Q: What does r²SCAN give for Pa8TiS17 [C2/m]?
A: The energy above hull is 0.0 meV/atom, the cohesive energy is 5.99 eV/atom, the states at Fermi level is 0.33 per eV per atom, the unenhanced Sommerfeld coefficient is 20.0 mJ/(mol K²), the density is 6.94 g/cm³ and the formation energy with spin-orbit coupling is -1.915 eV/atom.

Q: What does r²SCAN give for KNaThF6 [P-3]?
A: The vibrational entropy (50 K) is 21.6 J/(mol K), the vibrational entropy (100 K) is 73.8 J/(mol K), the vibrational entropy (200 K) is 176.4 J/(mol K), the vibrational entropy (298 K) is 252.0 J/(mol K), the vibrational entropy (600 K) is 399.6 J/(mol K) and the vibrational entropy (1000 K) is 513.0 J/(mol K).

Q: What does r²SCAN give for YNiIrGe2 [P4/nmm]?
A: The energy above hull is 0.0 meV/atom, the cohesive energy is 5.54 eV/atom, the states at Fermi level is 0.34 per eV per atom, the unenhanced Sommerfeld coefficient is 4.00 mJ/(mol K²), the density is 9.76 g/cm³ and the formation energy with spin-orbit coupling is -0.803 eV/atom.

Task: estimate the r²SCAN result for Eu2SiO3Cl2 [I4/m].
Answer: vibrational entropy (50 K) 29.6 J/(mol K), vibrational entropy (100 K) 80.8 J/(mol K), vibrational entropy (200 K) 164.0 J/(mol K), vibrational entropy (298 K) 224.0 J/(mol K), vibrational entropy (600 K) 345.6 J/(mol K) and vibrational entropy (1000 K) 442.4 J/(mol K)

Q: What does r²SCAN give for ZrPdAl5 [P4/mmm]?
A: The energy above hull is 39 meV/atom, the cohesive energy is 4.51 eV/atom, the states at Fermi level is 0.36 per eV per atom, the unenhanced Sommerfeld coefficient is 6.02 mJ/(mol K²) and the density is 4.61 g/cm³.

Task: estimate the r²SCAN result for Y3Pd2Au [Cmmm].
Answer: energy above hull 43 meV/atom, cohesive energy 4.89 eV/atom, states at Fermi level 0.63 per eV per atom, unenhanced Sommerfeld coefficient 8.88 mJ/(mol K²), density 8.52 g/cm³ and formation energy with spin-orbit coupling -0.902 eV/atom

Q: What does r²SCAN+rVV10 give for BaAg2SnSe3S [P1]?
A: The isochoric heat capacity (50 K) is 98.4 J/(mol K), the isochoric heat capacity (100 K) is 150.4 J/(mol K), the isochoric heat capacity (200 K) is 183.2 J/(mol K), the isochoric heat capacity (298 K) is 191.2 J/(mol K), the isochoric heat capacity (600 K) is 197.6 J/(mol K) and the isochoric heat capacity (1000 K) is 198.4 J/(mol K).

Task: estimate the r²SCAN result for Au5In2 [C2/m].
Answer: energy above hull 29 meV/atom, cohesive energy 3.26 eV/atom, states at Fermi level 0.29 per eV per atom, unenhanced Sommerfeld coefficient 4.76 mJ/(mol K²), density 14.75 g/cm³ and formation energy with spin-orbit coupling -0.133 eV/atom

Task: estimate the r²SCAN result for ordered MgHf0.5Zr4.5 [P4/mmm].
Answer: energy above hull 58 meV/atom, cohesive energy 5.04 eV/atom, states at Fermi level 1.09 per eV per atom, unenhanced Sommerfeld coefficient 15.42 mJ/(mol K²), density 6.37 g/cm³ and formation energy with spin-orbit coupling 0.041 eV/atom

Task: estimate the r²SCAN+rVV10 result for ordered Ba0.2Ca0.8Te [C2/m].
Answer: isochoric heat capacity (50 K) 23.2 J/(mol K), isochoric heat capacity (100 K) 39.2 J/(mol K), isochoric heat capacity (200 K) 46.8 J/(mol K), isochoric heat capacity (298 K) 48.4 J/(mol K), isochoric heat capacity (600 K) 49.6 J/(mol K) and isochoric heat capacity (1000 K) 49.8 J/(mol K)

Q: What does r²SCAN give for Sc3ZrSb2 [P-4m2]?
A: The energy above hull is 14 meV/atom, the cohesive energy is 4.67 eV/atom, the states at Fermi level is 0.70 per eV per atom, the unenhanced Sommerfeld coefficient is 9.84 mJ/(mol K²), the density is 5.59 g/cm³ and the formation energy with spin-orbit coupling is -0.856 eV/atom.

Task: estimate the PBEsol+DMFT result for RuRh [P-6m2].
Answer: electronic heat capacity coefficient γ 6.392 mJ/(mol K²)

Task: estimate the r²SCAN result for MgZr2C [R-3m].
Answer: energy above hull 0.0 meV/atom, cohesive energy 5.74 eV/atom, states at Fermi level 0.36 per eV per atom, unenhanced Sommerfeld coefficient 3.36 mJ/(mol K²) and density 4.81 g/cm³

Task: estimate the r²SCAN+rVV10 result for ZnSiP [Cm].
Answer: vibrational entropy (50 K) 9.6 J/(mol K), vibrational entropy (100 K) 26.7 J/(mol K), vibrational entropy (200 K) 57.6 J/(mol K), vibrational entropy (298 K) 81.6 J/(mol K), vibrational entropy (600 K) 129.9 J/(mol K) and vibrational entropy (1000 K) 167.1 J/(mol K)

Task: estimate the r²SCAN result for Nb3Rh2Pt [P4/mmm].
Answer: energy above hull 20 meV/atom, cohesive energy 6.51 eV/atom, states at Fermi level 0.79 per eV per atom, unenhanced Sommerfeld coefficient 11.16 mJ/(mol K²), density 11.9 g/cm³ and formation energy with spin-orbit coupling -0.534 eV/atom

Q: What does r²SCAN+rVV10 give for ordered ZrSe1.5S1.5 [Pm]?
A: The vibrational entropy (50 K) is 11.2 J/(mol K), the vibrational entropy (100 K) is 38.8 J/(mol K), the vibrational entropy (200 K) is 88.0 J/(mol K), the vibrational entropy (298 K) is 122.8 J/(mol K), the vibrational entropy (600 K) is 189.2 J/(mol K) and the vibrational entropy (1000 K) is 239.6 J/(mol K).

Task: estimate the a learned potential, harmonic, at constant volume, without any electrons' part, on a structure that the potential relaxed and DFT didn't result for Nb5TcNi2B6 [Amm2] (element: Tc).
Answer: harmonic heat capacity at 298 K by a learned potential 267 J/(mol K)

Task: estimate the a learned potential, harmonic, on a structure that the potential relaxed and DFT didn't result for IrB [P-6m2].
Answer: ratio of the lowest phonon gap's upper edge to its lower (1 if there is no gap) by a learned potential 1.66, zero-point energy by a learned potential 61.6 meV per atom and vibrational entropy at 298 K by a learned potential 45.6 J/(mol K)

Q: What does r²SCAN+rVV10 give for Sc6SnTe5 [C2/m]?
A: The energy above hull is 52 meV/atom, the cohesive energy is 4.67 eV/atom, the states at Fermi level is 0.58 per eV per atom, the unenhanced Sommerfeld coefficient is 16.4 mJ/(mol K²), the density is 5.63 g/cm³ and the formation energy with spin-orbit coupling is -1.225 eV/atom.

Q: What does PBEsol+DMFT give for MoGeO2 [C2/m] (-3% biaxial strain parallel to (010), zero out-of-plane strain) (remark: doubtful: differences from other cells or methods may come from unequal k-meshes, smearings or other settings)?
A: The electronic heat capacity coefficient γ is 2.792 mJ/(mol K²).

Q: What does r²SCAN give for CaYP7O20 [C2/c]?
A: The isochoric heat capacity (50 K) is 90 J/(mol K), the isochoric heat capacity (100 K) is 194 J/(mol K), the isochoric heat capacity (200 K) is 351 J/(mol K), the isochoric heat capacity (298 K) is 452 J/(mol K), the isochoric heat capacity (600 K) is 609 J/(mol K) and the isochoric heat capacity (1000 K) is 676 J/(mol K).

Q: What does PBEsol+DMFT give for RhCo2Ru2Al5 [P4/mmm]?
A: The electronic heat capacity coefficient γ is 11.41 mJ/(mol K²).

Q: What does PBEsol+DMFT give for MgCoGe [P4/nmm]?
A: The electronic heat capacity coefficient γ is 5.232 mJ/(mol K²).

Task: estimate the HSE06, harmonic, at constant volume result for Cu2ZnGeTe3S [Cm].
Answer: harmonic heat capacity at 298 K by HSE06 189.6 J/(mol K)

Task: estimate the PBEsol+DMFT result for TiAu2Zn [Fm-3m].
Answer: electronic heat capacity coefficient γ 5.832 mJ/(mol K²)

Q: What does r²SCAN give for Y3Ru2Si4 [C2/m]?
A: The energy above hull is 43 meV/atom, the cohesive energy is 5.74 eV/atom, the states at Fermi level is 0.43 per eV per atom, the unenhanced Sommerfeld coefficient is 9.18 mJ/(mol K²) and the density is 5.71 g/cm³.

Q: What does r²SCAN give for Ta3Mo2Rh [P4/mmm]?
A: The energy above hull is 32 meV/atom, the cohesive energy is 7.08 eV/atom, the states at Fermi level is 0.63 per eV per atom, the unenhanced Sommerfeld coefficient is 9.00 mJ/(mol K²), the density is 14.11 g/cm³ and the formation energy with spin-orbit coupling is -0.323 eV/atom.

Task: estimate the r²SCAN result for LaTiSbO6 [P312].
Answer: isochoric heat capacity (50 K) 29.7 J/(mol K), isochoric heat capacity (100 K) 69.3 J/(mol K), isochoric heat capacity (200 K) 133.2 J/(mol K), isochoric heat capacity (298 K) 170.1 J/(mol K), isochoric heat capacity (600 K) 207.9 J/(mol K) and isochoric heat capacity (1000 K) 217.8 J/(mol K)

Task: estimate the ab initio molecular dynamics (r²SCAN, at a learned potential's melting point) result for Sc3PtZn2 [P-3m1].
Answer: heat of fusion by ab initio dynamics 120.6 kJ/mol, change of volume on melting 7.2 %, volume of the crystal at the calculated melting point, by ab initio dynamics 19.24 Å³ per atom, density of the melt at the calculated melting point, by ab initio dynamics 6.18 g/cm³, mean diffusion coefficient of the melt's atoms at the calculated melting point, by ab initio dynamics 1.2 10⁻⁵ cm²/s and density of states at the Fermi level of the melt at the calculated melting point, by ab initio dynamics 0.82 per eV and atom

Task: estimate the r²SCAN result for FeCoZn2 [P4mm].
Answer: energy above hull 81 meV/atom, cohesive energy 3.13 eV/atom, states at Fermi level 0.27 per eV per atom, unenhanced Sommerfeld coefficient 2.56 mJ/(mol K²) and density 8.14 g/cm³

Q: What does r²SCAN+rVV10 give for a-La28.1Ti9.9O62 (remark: a learned potential made the glass)?
A: The vibrational entropy at 300 K is 2.90 k_B per atom and the zero-point energy is 56.1 meV/atom.

Q: What does PET-OMat, harmonic, on a structure that the potential relaxed and DFT didn't give for Pt9Si [Cmcm]?
A: The ratio of the lowest phonon gap's upper edge to its lower (1 if there is no gap) by a learned potential is 1.65, the zero-point energy by a learned potential is 23.8 meV per atom and the vibrational entropy at 298 K by a learned potential is 410 J/(mol K).